Computed values

crystal	symmetry	method	remark	result
CrNbSe4S	P21/m	r2SCAN+rVV10	-	energy above hull 0.0 meV/atom; cohesive energy 4.31 eV/atom; states at Fermi level 0.26 per eV per atom; unenhanced Sommerfeld coefficient 4.20 mJ/(mol K²); density 5.57 g/cm³
Ta2BC	Cmcm	r²SCAN	-	energy above hull 46 meV/atom; cohesive energy 8.17 eV/atom; states at Fermi level 0.32 per eV per atom; unenhanced Sommerfeld coefficient 3.08 mJ/(mol K²); density 14.11 g/cm³; formation energy with spin-orbit coupling -0.742 eV/atom
intermetallic ZrMnPt2	I-4m2	r²SCAN	-	energy above hull 70 meV/atom; cohesive energy 5.98 eV/atom; states at Fermi level 0.36 per eV per atom; unenhanced Sommerfeld coefficient 3.36 mJ/(mol K²); density 13.61 g/cm³; formation energy with spin-orbit coupling -0.895 eV/atom
SrNi2In5	Immm	r²SCAN	-	energy above hull 39 meV/atom; cohesive energy 3.22 eV/atom; states at Fermi level 0.29 per eV per atom; unenhanced Sommerfeld coefficient 5.52 mJ/(mol K²); density 7.32 g/cm³
scandium titanium nickel germanide (Sc2TiNi4Ge4)	Immm	r²SCAN	-	energy above hull 48 meV/atom; cohesive energy 4.94 eV/atom; states at Fermi level 0.59 per eV per atom; unenhanced Sommerfeld coefficient 15.3 mJ/(mol K²); density 6.89 g/cm³
La2RhPdP2O2	P-4m2	r²SCAN	-	energy above hull 25 meV/atom; cohesive energy 5.90 eV/atom; states at Fermi level 0.36 per eV per atom; unenhanced Sommerfeld coefficient 6.80 mJ/(mol K²); density 6.78 g/cm³
intermetallic Y2Pt4Zn5	Fmmm	r²SCAN	-	energy above hull 54 meV/atom; cohesive energy 4.28 eV/atom; states at Fermi level 0.35 per eV per atom; unenhanced Sommerfeld coefficient 9.1 mJ/(mol K²); density 10.83 g/cm³; formation energy with spin-orbit coupling -0.778 eV/atom
La3Mn2N5	Immm	r²SCAN	-	energy above hull 36 meV/atom; cohesive energy 5.41 eV/atom; states at Fermi level 0.18 per eV per atom; unenhanced Sommerfeld coefficient 4.2 mJ/(mol K²); density 6.78 g/cm³
intermetallic Y2Zr3Rh4	P21/c	r²SCAN	-	energy above hull 15 meV/atom; cohesive energy 6.02 eV/atom; states at Fermi level 0.54 per eV per atom; unenhanced Sommerfeld coefficient 11.43 mJ/(mol K²); density 7.84 g/cm³
LaScW2C3	Cm	r²SCAN	-	energy above hull 106 meV/atom; cohesive energy 6.95 eV/atom; states at Fermi level 0.20 per eV per atom; unenhanced Sommerfeld coefficient 3.36 mJ/(mol K²); density 9.31 g/cm³; formation energy with spin-orbit coupling -0.269 eV/atom
tantalum vanadium boride (TaVB2)	Amm2	r²SCAN	-	energy above hull 30 meV/atom; cohesive energy 7.12 eV/atom; states at Fermi level 0.25 per eV per atom; unenhanced Sommerfeld coefficient 2.36 mJ/(mol K²); density 10.35 g/cm³; formation energy with spin-orbit coupling -0.872 eV/atom
palladium platinum silver boride (PdPtAgB)	R3m	r²SCAN	-	energy above hull 80 meV/atom; cohesive energy 4.87 eV/atom; states at Fermi level 0.20 per eV per atom; unenhanced Sommerfeld coefficient 1.92 mJ/(mol K²); density 12.16 g/cm³; formation energy with spin-orbit coupling -0.139 eV/atom
lanthanum rhodium boride (LaRh2B2)	Fddd	r²SCAN	-	energy above hull 0.0 meV/atom; cohesive energy 6.20 eV/atom; states at Fermi level 0.38 per eV per atom; unenhanced Sommerfeld coefficient 4.45 mJ/(mol K²); density 8.06 g/cm³
dysprosium iridium germanide (DyIrGe2)	Immm	r²SCAN	4f levels left out	energy above hull 0.0 meV/atom; states at Fermi level 0.28 per eV per atom; unenhanced Sommerfeld coefficient 2.64 mJ/(mol K²); density 11.02 g/cm³; formation energy with spin-orbit coupling -0.879 eV/atom
intermetallic YRuSn	P4/nmm	r²SCAN	-	energy above hull 0.0 meV/atom; cohesive energy 5.18 eV/atom; states at Fermi level 0.65 per eV per atom; unenhanced Sommerfeld coefficient 4.56 mJ/(mol K²); density 7.50 g/cm³; formation energy with spin-orbit coupling -0.623 eV/atom
intermetallic VMnRuZn	F-43m	r²SCAN	-	energy above hull 65 meV/atom; cohesive energy 4.14 eV/atom; states at Fermi level 0.72 per eV per atom; unenhanced Sommerfeld coefficient 6.80 mJ/(mol K²); density 8.47 g/cm³
yttrium tin telluride (YSn2Te4)	Cmcm	r2SCAN+rVV10	-	energy above hull 86 meV/atom; cohesive energy 3.72 eV/atom; states at Fermi level 0.41 per eV per atom; unenhanced Sommerfeld coefficient 6.86 mJ/(mol K²); density 6.21 g/cm³; formation energy with spin-orbit coupling -0.675 eV/atom
intermetallic Pd3Pt12Cu	P4/mmm	r²SCAN	-	energy above hull 1 meV/atom; cohesive energy 5.33 eV/atom; states at Fermi level 1.42 per eV per atom; unenhanced Sommerfeld coefficient 53.6 mJ/(mol K²); density 18.88 g/cm³; formation energy with spin-orbit coupling -0.057 eV/atom
intermetallic LaYCo3	Cmcm	r²SCAN	-	energy above hull 88 meV/atom; cohesive energy 4.48 eV/atom; states at Fermi level 0.38 per eV per atom; unenhanced Sommerfeld coefficient 4.45 mJ/(mol K²); density 6.69 g/cm³
intermetallic Sc8RuIr2	C2/m	r²SCAN	-	energy above hull 41 meV/atom; cohesive energy 5.40 eV/atom; states at Fermi level 1.06 per eV per atom; unenhanced Sommerfeld coefficient 27.5 mJ/(mol K²); density 6.32 g/cm³; formation energy with spin-orbit coupling -0.610 eV/atom
Ca2ScZrO6	P21/c	r²SCAN	-	energy above hull 117 meV/atom; cohesive energy 6.39 eV/atom; states at Fermi level 0.69 per eV per atom; unenhanced Sommerfeld coefficient 16.3 mJ/(mol K²); density 4.06 g/cm³
Er5Bi3	Pnma	r2SCAN+rVV10	4f levels left out	energy above hull 0.0 meV/atom; states at Fermi level 0.66 per eV per atom; unenhanced Sommerfeld coefficient 12.40 mJ/(mol K²); density 10.86 g/cm³; formation energy with spin-orbit coupling -0.800 eV/atom
ZrCu4Zn5	P4/mmm	r²SCAN	-	energy above hull 50 meV/atom; cohesive energy 3.00 eV/atom; states at Fermi level 0.37 per eV per atom; unenhanced Sommerfeld coefficient 8.7 mJ/(mol K²); density 8.21 g/cm³
zirconium iron phosphide (ZrFe4P12)	Im-3	r²SCAN	-	energy above hull 68 meV/atom; cohesive energy 4.28 eV/atom; states at Fermi level 0.07 per eV per atom; unenhanced Sommerfeld coefficient 2.9 mJ/(mol K²); density 4.95 g/cm³
calcium copper germanide (Ca6Cu3Ge5)	Cm	r²SCAN	-	energy above hull 23 meV/atom; cohesive energy 3.69 eV/atom; states at Fermi level 0.34 per eV per atom; unenhanced Sommerfeld coefficient 11.3 mJ/(mol K²); density 4.28 g/cm³
yttrium iron iridium germanide (Y2FeIr4Ge3)	P-4m2	r²SCAN	-	energy above hull 48 meV/atom; cohesive energy 6.08 eV/atom; states at Fermi level 0.47 per eV per atom; unenhanced Sommerfeld coefficient 11.0 mJ/(mol K²); density 11.59 g/cm³; formation energy with spin-orbit coupling -0.765 eV/atom
intermetallic NiIr2	Immm	r²SCAN	-	energy above hull 7 meV/atom; cohesive energy 6.31 eV/atom; states at Fermi level 1.02 per eV per atom; unenhanced Sommerfeld coefficient 7.23 mJ/(mol K²); density 18.81 g/cm³; formation energy with spin-orbit coupling -0.019 eV/atom
intermetallic FrAuGa	Cmce	r²SCAN	-	energy above hull 0.0 meV/atom; states at Fermi level 0.03 per eV per atom; unenhanced Sommerfeld coefficient 0.24 mJ/(mol K²); density 7.42 g/cm³; formation energy with spin-orbit coupling -0.325 eV/atom
hafnium zirconium phosphide (Hf3Zr4P8)	C2/m	r²SCAN	-	energy above hull 49 meV/atom; cohesive energy 5.97 eV/atom; states at Fermi level 0.36 per eV per atom; unenhanced Sommerfeld coefficient 12.8 mJ/(mol K²); density 6.62 g/cm³; formation energy with spin-orbit coupling -1.368 eV/atom
EuPtSn	Pnma	r²SCAN	-	energy above hull 0.0 meV/atom; cohesive energy 4.73 eV/atom; states at Fermi level 0.69 per eV per atom; unenhanced Sommerfeld coefficient 4.86 mJ/(mol K²); density 11.05 g/cm³; formation energy with spin-orbit coupling -1.009 eV/atom
Rh3Zn5	I4/mmm	r²SCAN	-	energy above hull 25 meV/atom; cohesive energy 3.37 eV/atom; states at Fermi level 0.24 per eV per atom; unenhanced Sommerfeld coefficient 4.48 mJ/(mol K²); density 9.87 g/cm³
cesium palladium uranium telluride (Cs2Pd2UTe4)	C2/m	r2SCAN+rVV10	-	energy above hull 28 meV/atom; cohesive energy 3.86 eV/atom; states at Fermi level 0.35 per eV per atom; unenhanced Sommerfeld coefficient 7.29 mJ/(mol K²); density 6.94 g/cm³; formation energy with spin-orbit coupling -0.919 eV/atom